chalcopyrite magnesium germanium arsenide | G0W0 from r2SCAN (with r2SCAN's spin-orbit coupling added) | calculated excess of the least direct gap over the band gap by G0W0 with spin-orbit coupling: 0.00 eV